{"compound": "rocksalt strontium sulphide (SrS)", "space_group": "Fm-3m", "system": "4 GPa", "method": "GGA-PBEsol", "average linear thermal expansion coefficient at 300 K [ppm/K]": 9.675, "mean Gruneisen parameter ⟨γ⟩ (300 K)": 1.310, "molar heat capacity at constant pressure and 300 K [J/(mol K)]": 47.26, "entropy at 298.15 K [J/(mol K)]": 63.68, "measured": "SrS (Fm-3m) at ambient pressure: heat capacity = 11.64 cal/(mol K) (293 K), standard entropy = 69.1 J/(mol K) (298 K); SrS (rock salt, Fm-3m) at ambient pressure: linear thermal expansion coefficient = 14 10⁻⁶/K (298 K)"}
{"compound": "PrPtSb", "space_group": "P63mc", "method": "PBEsol, harmonic, at constant volume", "vibrational heat capacity at 298 K from PBEsol harmonic phonon calculations [J/(mol K)]": 72.9}
{"compound": "UCo2B2", "space_group": "I4/mmm", "method": "PBEsol, harmonic", "edge ratio ν_high/ν_low of the lowest-frequency vibrational band gap calculated with PBEsol (1 if no gap opens)": 1.17, "ZPE (PBEsol) [meV per atom]": 56.5, "harmonic lattice entropy at 298 K from PBEsol phonons [J/(mol K)]": 109.5}
{"compound": "pyrite-type platinum diarsenide (PtAs2)", "method": "GGA-PBEsol", "lowest zone-center optical phonon frequency (negative if imaginary) [cm⁻¹]": 100.8, "average linear thermal expansion coefficient at 300 K [ppm/K]": 6.587, "mean Gruneisen parameter ⟨γ⟩ (300 K)": 1.452, "molar heat capacity at constant pressure and 300 K [J/(mol K)]": 69.84, "entropy at 298.15 K [J/(mol K)]": 88.98}